First-principles data

With r2SCAN, we obtain for HfTa2O7 in C2/c a volume of the unit cell of 487.6 Å³ and a number of formula units Z of 4.